Calculated properties

r²SCAN gives Y2TiHf3Ir6 in Immm a cell volume of 425.0 Å³ and a number of atoms in the cell of 24.

HSE06 predicts that Cs2SrPbBi2 in P-4m2 has a unit cell volume (Z = 1) of 288.1 Å³ and a volume per atom of 48.01 Å³.

r²SCAN predicts that Ag2HgSnSe4 in I-42m has a unit cell volume (Z = 2) of 451.1 Å³.

LDA gives rock-salt lead selenide in Fm-3m a unit cell volume (8 atoms) of 216.4 Å³.

r²SCAN predicts that ScVN2 in P63/mmc has a cell volume (Z = 2) of 77.44 Å³.

r²SCAN gives SrPt2P in P6222 a cell volume V (Z = 3) of 238.2 Å³.

r2SCAN+U gives CuCrO(AsO4) in C2/c a cell volume (32 atoms) of 358.1 Å³ and a volume per atom of 11.19 Å³.

rev-vdW-DF2 predicts that Hf2TiSe6 in P-3m1 has a unit-cell volume (9 atoms) of 213.4 Å³.